## IrI3 (C2/m)
r2SCAN+D4 results
formation energy: -0.20 eV per atom

## SrHgPb (P63mc)
LDA results
formation energy: -0.59 eV per atom

## Ag2CdZn (P4/mmm)
r2SCAN results
formation energy: -0.05 eV per atom

## LaPdIn2 (Cmcm)
r2SCAN results
formation energy: -0.77 eV per atom